Calculated properties

We ran r2SCAN + SOC on Fe$_{2}$NiPt (I$\bar{4}$m2) and found that its spin magnetisation is 1.68 T. In the lab, Fe2NiPt (L1_0, P4/mmm) shows a saturation magnetisation of 1.66 T (film on MgO, nominal 25 at.% Ni, SQUID magnetometry).
We ran r2SCAN+rVV10 with HSE06 band edges on the trigonal Te (10$\bar{1}$0)/cubic ZnTe (110) interface and found that its VBM of Te relative to ZnTe is 0.15 eV and its CBM of Te relative to ZnTe is -1.47 eV.
We ran r2SCAN on Hf$_{2}$Ru$_{12}$P$_{7}$ (P$\bar{6}$) and found that its electronic density of states N(E$_{F}$) with SO coupling is 0.13 per eV per atom and its atomization energy per atom with SOC is 5.94 eV per atom.
When TiCo$_{3}$Ga$_{2}$ (P4/mmm) is calculated with r2SCAN, the Ti 3d contribution to N(E$_{F}$) in states per eV per Ti atom is 0.27, the Co 3d contribution to N(E$_{F}$) in states per eV per Co atom is 0.33, the Ga 4s contribution to N(E$_{F}$) in states per eV per Ga atom is 0.023 and the Ga 4p contribution to N(E$_{F}$) in states per eV per Ga atom is 0.13.
When RbBiBr$_{4}$ (C2/c) is calculated with r2SCAN+rVV10, the occupied Br 4p band centre relative to the VBM is -1.37 eV.
When iron germanium sulfide (I$\bar{4}$) is calculated with r2SCAN, the calculated E$_{g}$ is 0.48 eV. Experimentally, Fe2GeS4 (Pnma) has a band gap of 1.36 eV (direct).
When Ca$_{6}$SeTe$_{5}$ (C2/m) is calculated with TASK, the calculated E$_{g}$ is 2.84 eV.
When In$_{5}$Ga$_{2}$AsSb$_{6}$ (R3m) is calculated with PET-OMat-S (machine-learned potential) (remark: without LO-TO splitting), the highest Γ-point phonon frequency is 224 cm⁻¹.